Calculated properties

r²SCAN run on Sr3LuRhO6 (No. 167) finished: volume of the unit cell (hexagonal axes) = 924.7 Å³, number of formula units Z = 6
r²SCAN run on ordered Mg0.2Zn0.8S (No. 82) finished: volume of the unit cell = 403.2 Å³, number of atoms in the cell = 20
GGA-PBEsol run on BSb (F-43m) finished: volume of the unit cell = 146.3 Å³, number of atoms in the cell = 8
LDA run on silver gallium telluride (No. 122) finished: volume of the unit cell = 463.2 Å³, number of formula units Z = 4